{"compound": "HgCa2C3N6", "space_group": "C2/m", "method": "PBEsol", "remark": "without LO-TO splitting", "highest optical phonon frequency at Γ [1/cm]": 2045}
{"compound": "Ba2N2F", "space_group": "C2/c", "system": "-2% biaxial strain parallel to (001)", "method": "r²SCAN", "volume per atom [Å³/atom]": 19.3}